DFT results

Rh2P/SiGe (100) by r2SCAN with HSE06 band edges (remark: this method failed its lab check) => n-type Schottky barrier 0.59 eV, p-type Schottky barrier 0.44 eV
monoclinic Ag2InGaTe2Se2 in C2, No. 5 by r2SCAN+rVV10, harmonic => softest optical mode frequency at the Γ point (r2SCAN, negative for an unstable mode) 17 cm^-1, maximum Γ-point phonon frequency ω_max (r²SCAN, no non-analytic term correction) 228 cm^-1, lowest r2SCAN vibrational frequency among modes that double the unit cell (negative for an imaginary mode) 18 cm^-1, softest unstable phonon frequency calculated with the r2SCAN functional (negative, or 0 if there is none) 0 cm^-1, highest phonon frequency calculated with r2SCAN 241 cm^-1, r²SCAN mean phonon frequency 119 cm^-1